Calculated properties

With r²SCAN+U+rVV10, we obtain for Br1 Cl2 Cr1 Cs1 in I4/mcm a unit cell volume (Z = 4) of 549.0 Å³ and a volume per atom of 27.45 Å³.